Computed values

tetragonal RuO2F2 (space group P4_12_12, #92) by r²SCAN → EFG tensor eigenvalue Vzz for Ru -2.19 ×10²¹ V/m², quadrupole asymmetry parameter for ruthenium 0.61, modulus of the ruthenium nuclear quadrupole coupling e²Qq/h 24.3 MHz, highest nuclear quadrupole resonance frequency of ruthenium 6.86 MHz, EFG tensor eigenvalue Vzz for O 4.84 ×10²¹ V/m², quadrupole asymmetry parameter for oxygen 0.40
TaMo2O8 (space group Cm) by r2SCAN+U → electron effective mass along b 0.75 m_e, effective electron mass at 40° to the ab-plane normal 2.1 m_e, electron m* at 40° relative to the a axis 4.9 m_e
NaCl-type PrN, free holes by r2SCAN+SOC (remark: The undoped crystal's own electrons and holes change the coefficient by 10 μV/K or more up to 10¹⁹ per cm³ at 300 K, up to 10²⁰ at 600 K and up to 10²⁰ at 900 K, and the second set's often at heavier doping and lower temperature too. Those values, of which some even have their sign reversed, hang on the gap, and on giving electrons and holes the same relaxation time. r2SCAN usually makes a gap too narrow. In the DFT code and without spin-orbit coupling, HSE06 gives these bands a gap of 0.54 eV) → thermoelectric power at 900 K and a carrier density of 1e+18 cm⁻³ -25 μV/K, thermoelectric power at 900 K and a carrier density of 1e+19 cm⁻³ -12 μV/K, thermoelectric power at 900 K and a carrier density of 1e+20 cm⁻³ 113 μV/K, thermoelectric power at 900 K and a carrier density of 1e+21 cm⁻³ 175 μV/K
monoclinic Rb5CuCl6 (space group C2/m, #12) by r2SCAN+rVV10 → shortest Cu–Cl bond length 2.17 Å, shortest Rb–Cl bond length 3.15 Å
rhombohedral CaSn2Sb2 (space group R-3m, #166) by r2SCAN+rVV10, from the Fermi surface → direction-averaged plasma frequency 1.12 eV
TmCrTeO6 (space group P-31c) by r2SCAN+U → shortest Te–O bond length 1.93 Å, shortest Cr–O bond length 1.99 Å, shortest Tm–O bond length 2.25 Å
Ag2CdSiTeSe3 (space group Cm) by HSE06+SOC → intrinsic Seebeck coefficient along the direction of highest electrical conductivity at 900 K -211 μV/K, S (undoped, second-best conducting axis, 900 K) -585 μV/K, undoped Seebeck coefficient along the third-best conducting direction at 900 K -610 μV/K
hexagonal DyAgGe (space group P-62m, #189) by r²SCAN → average Bader charge of Dy 1.57 e, average Bader charge of Ag -0.44 e, average Bader charge of Ge -1.13 e
rhombohedral ordered ZnSe0.8S0.2 (space group R3m, #160) by ensemble Monte Carlo (on r2SCAN's valleys corrected by HSE06) → drop in electron drift velocity from its peak to its value at twice the peak field 33 %, peak electron drift velocity 1.80 10⁷ cm/s, field required for 90% of maximum electron velocity 29 kV/cm, Monte Carlo electron mobility along the field 730 cm² V⁻¹ s⁻¹, field strength at which the electron drift velocity vd peaks 38 kV/cm, average energy per electron in an electric field of 100 kV/cm 1.090 eV
V2SiAs (space group P-6m2) by r²SCAN → mass per unit volume 5.62 g/cm3, energy relative to competing phases 206 meV per atom, cohesive energy 4.62 eV per atom, N(EF) 0.51 per eV per atom
Rb2CdCl4 (space group I4/mmm), Cl vacancy, site 4e at 0 0 0.16, in the growth that favours it most by r2SCAN+rVV10 with HSE06 band edges → formation energy in the +1 charge state with the Fermi level at the valence band maximum -2.42 eV, formation energy in the -1 charge state with the Fermi level at the valence band maximum 4.85 eV
monoclinic Sc2Te3 (space group C2/m, #12), neutral Te self-interstitial (Te_i), 30-atom simulation cell by r²SCAN → largest displacement magnitude among host-lattice atoms 1.409 Å
alpha-(UO2)2(C2O4)(OH)2·2H2O, conduction-band electrons by HSE06+SOC (remark: The electrons are so heavy that they may hop rather than move in bands, which the calculation assumes) → thermoelectric power at 600 K and a carrier density of 1e+18 cm⁻³ -849 μV/K, thermoelectric power at 600 K and a carrier density of 1e+19 cm⁻³ -651 μV/K, thermoelectric power at 600 K and a carrier density of 1e+20 cm⁻³ -452 μV/K, thermoelectric power at 600 K and a carrier density of 1e+21 cm⁻³ -251 μV/K
La3NbO7 (space group Pnma), (010) surface, ending in La over 2 O by r²SCAN → mean of the two principal surface stresses (tension positive) -0.6 N/m
tetragonal Zr2Co (space group I4/mcm, #140) by r²SCAN → modulus of the cobalt nuclear quadrupole coupling e²Qq/h 23.3 MHz, highest nuclear quadrupole resonance frequency of cobalt 4.99 MHz
monoclinic ScNbO4(010) covered by rhombohedral ScBO3(10-11) by r2SCAN+rVV10 with HSE06 band edges → VBO (ScBO3 − ScNbO4) -0.0130 eV, CBO (ScBO3 − ScNbO4) 1.17 eV
SrCa2Au6 (space group Immm) by r²SCAN (remark: elastically unstable) → elastic modulus c44 23.9 GPa, elastic modulus c55 -4.7 GPa, elastic modulus c66 23.2 GPa
hexagonal ZrSiC2 (space group P6_3mc, #186) by GLLB-SC → hole effective mass mh* harmonically averaged over directions 0.412 m_e
monoclinic RuGe2 (space group C2/m, #12), at p = 10 GPa by r²SCAN (remark: doubtful: the average over energy may be far from the value at the Fermi level itself, and can even change the other way) → N(E) within ~0.2 eV of EF 0.162 states/eV per atom
YCoO3 (space group Pnma), electrons by HSE06+SOC → thermoelectric power at 600 K and a carrier density of 1e+18 cm⁻³ -754 μV/K, thermoelectric power at 600 K and a carrier density of 1e+19 cm⁻³ -556 μV/K, thermoelectric power at 600 K and a carrier density of 1e+20 cm⁻³ -359 μV/K, thermoelectric power at 600 K and a carrier density of 1e+21 cm⁻³ -174 μV/K
Y2NiB10 (space group Pbam) by r²SCAN → reflectance at 450 nm 35 %, reflectance at 550 nm 40 %, reflectance at 633 nm 42 %, reflectance at 650 nm 42 %
monoclinic Zr2PtSi2 (space group C2/m, #12) by r²SCAN (remark: metallic, and in good metals electrons carry most of the heat) → Pugh's ratio B/G 2.20, longitudinal wave velocity 5.70 km s⁻¹, vt 3.03 km s⁻¹, average speed of sound 3.38 km s⁻¹, Debye temperature θD 391 K, theoretical minimum κL 0.99 W m-1 K-1
orthorhombic VMo2Rh3 (space group Cmmm, #65) by r²SCAN → interband ε2 at 0.5 eV 50, interband ε2 at 0.75 eV 31, interband ε2 at 1 eV 38, interband ε2 at 1.25 eV 44, interband ε2 at 1.5 eV 44, interband ε2 at 2 eV 44
Nb4CrSi3, (101) film, about 9 Å thick, with Hf for the outermost Nb by GGA-PBEsol → mean nearest-neighbour distance 2.496 Å, z_max − z_min of the atomic positions 7.947 Å, nearest-neighbour distance from a substitution site to the rest of the slab 2.638 Å